First-principles data

At the HSE06 hybrid DFT level, TiSnO₄ in Cmm2 shows a maximum directional lattice thermal conductivity κ_lat at T = 300 K (BTE with HSE06 force constants) of 16.71 W/(m·K). According to r2SCAN+rVV10, BaAl in P6₃/mmc has a formation enthalpy of -0.24 eV/atom. At the r2SCAN meta-GGA level, the (10-10) surface of Sr2H3I in P-3m1 (ending in half a plane of HI over SrH, from the bulk band edges) shows a surface electron affinity (EA) of 1.94 eV. According to r2SCAN meta-GGA, AgPtF5 in C2/c has a conduction-band effective mass of 1.50 m₀.